Simulation summary

With GGA-PBE, we obtain for Th$_3$Pa (space group Pm$\bar{3}$m) a volume of the conventional unit cell (Z = 1) of 120.3 Å³.

With HSE06, we obtain for Zn$_4$GaAl$_5$S$_{12}$ (space group P1) a cell volume of 480.3 Å³ and a number of formula units Z of 1.

With r²SCAN, we obtain for AcSb (space group Fm$\bar{3}$m) a unit cell volume of 315.2 Å³, a number of formula units Z of 4 and a volume per atom of 39.40 Å³.

With r²SCAN, we obtain for Y2ScGaO6 (space group R-3) a unit cell volume (hexagonal axes, 30 atoms) of 357.5 Å³.

Calculations on BaPtBr$_4$ (space group I4/mcm) with rev-vdW-DF2 yield a conventional cell volume (Z = 4) of 777.6 Å³ and a volume per atom of 32.40 Å³.

Calculations on HfV$_2$ (space group I4$_1$/amd) with r²SCAN yield a unit cell volume of 201.2 Å³ and a number of atoms in the cell of 12.

With r²SCAN, we obtain for Ta$_2$V$_3$Fe (space group P6$_3$/mmc) a cell volume (Z = 2) of 173.4 Å³.

With GGA-PBE, we obtain for Sc3TlN (space group Pm-3m) a conventional cell volume (5 atoms) of 89.45 Å³.

Calculations on Al$_2$SnO$_4$ (space group Ama2) with r²SCAN+rVV10 yield a volume of the conventional unit cell (28 atoms) of 387.0 Å³.

With GGA-PBE, we obtain for rocksalt YSb a unit cell volume (Z = 4) of 238.9 Å³.

With r²SCAN+rVV10, we obtain for LaIr (space group P4/mmm) a volume of the conventional unit cell (2 atoms) of 45.22 Å³ and a volume per atom of 22.61 Å³.

With r²SCAN, we obtain for KHgPS$_4$ (space group I$\bar{4}$) a volume of the unit cell (Z = 2) of 420.8 Å³.

With CHGNet 0.3.0 (machine-learned potential), we obtain for Co2OS (space group Pmmn) (remark: doubtful: it relaxed to a cell whose proportions differ from the given one's by over 8%) a volume of the conventional unit cell (8 atoms) of 96.05 Å³.

With GGA-PBE, we obtain for D022 VAl$_3$ a volume of the conventional unit cell of 118.0 Å³ and a number of formula units Z of 2.

Calculations on In$_3$P$_2$As (space group I$\bar{4}$m2) with PET-OMAD-S (machine-learned potential) yield a volume of the unit cell of 315.8 Å³ and a number of formula units Z of 2.

Calculations on AgGaSi (space group F$\bar{4}$3m) with RPBE yield a unit-cell volume (Z = 4) of 235.7 Å³.

With PBE+D3(BJ), we obtain for PtRhTe$_4$ (space group C2/m) a unit cell volume of 284.6 Å³, a number of formula units Z of 2 and a volume per atom of 23.72 Å³.

With PBE+rVV10L, we obtain for ReSSe (space group P-3m1) a volume of the conventional unit cell of 112.6 Å³ and a number of formula units Z of 2.

Calculations on K2RuCl4Br2 (space group I4/mmm) with GGA-PBEsol yield a volume of the conventional unit cell (18 atoms) of 476.0 Å³.

With GGA-PBEsol, we obtain for ordered K<sub>0.25</sub>Rb<sub>0.75</sub>LiTe (space group P-1) a volume of the unit cell (24 atoms) of 741.2 Å³.

With GGA-PBEsol, we obtain for CaZnCdSO6 (space group R3) (remark: doubtful: the cells may differ in a second way, such as a distortion that only some of them made, so their differences needn't come from the stated change) a unit cell volume (hexagonal axes, Z = 3) of 320.0 Å³.

With SevenNet-l3i5 (machine-learned potential), we obtain for Ca2YAgSe4 (space group P2/m) a unit cell volume (8 atoms) of 203.7 Å³.

With GGA-PBEsol, we obtain for CaLaCuGa (space group F$\bar{4}$3m) a volume of the unit cell of 376.7 Å³ and a number of formula units Z of 4.

Calculations on YVN$_2$ (space group P6$_3$/mmc) with GGA-PBEsol yield a unit-cell volume of 86.63 Å³ and a number of formula units Z of 2.

With vdW-DF2, we obtain for MgHfRhGa (space group F-43m) a unit cell volume (Z = 4) of 291.0 Å³ and a volume per atom of 18.19 Å³.

Calculations on beta1-Cu$_3$Al (space group Fm$\bar{3}$m) with MS-PBEl yield a volume of the conventional unit cell of 193.5 Å³ and a number of formula units Z of 4.

Calculations on LiTiO2 (space group I41/amd) with r²SCAN+rVV10 yield a conventional cell volume of 136.8 Å³ and a number of atoms in the cell of 16.

Calculations on Cd$_2$ZnGe$_3$O$_9$ (space group P$\bar{3}$) with r²SCAN yield a unit cell volume of 325.2 Å³, a number of formula units Z of 2 and a volume per atom of 10.84 Å³.

With revPBE+D3, we obtain for hexagonal NbSi$_2$ a cell volume (9 atoms) of 125.0 Å³ and a volume per atom of 13.89 Å³.

With r²SCAN, we obtain for YUPu$_2$N$_4$ (space group P2/m) a unit-cell volume (Z = 1) of 120.1 Å³.

With LDA, we obtain for CdIn$_2$O$_4$ (space group P$\bar{4}$2m) a unit cell volume (Z = 1) of 116.3 Å³ and a volume per atom of 16.61 Å³.

With GGA-PBEsol, we obtain for Zr$_2$S (space group P6$_3$/mmc) a volume of the unit cell (Z = 2) of 118.4 Å³.